CaF₈Na₂Pb [#47] / r2SCAN / calculated least direct gap with spin-orbit coupling 1.85 eV
zinc-blende Si₀.₅Ge₀.₅, Vac_Si-As_Si associate, an ordered alloy / r2SCAN (remark: As_Si–v_Si(+1) can rearrange into a lower defect; As_Si–v_Si(0) can rearrange into a lower defect) / transition level above valence band (+1/0) 0.00 eV